Crystal; Space group; Theory; Result
TiMo; Cmmm, #65; DFT-LDA; "cell volume V (Z = 2) 60.44 Å³; volume per atom 15.11 Å³"
Ca2TiPbO6; Fm-3m, #225; PBE+U; "cell volume V 537.4 Å³; number of atoms in the cell 40"
InGaSe2Te; Cm, #8; r2SCAN+D3(BJ); cell volume V (10 atoms) 274.2 Å³
Y2SnTe4; C2/m, #12; r²SCAN; "cell volume V 502.0 Å³; number of atoms in the cell 14; volume per atom 35.86 Å³"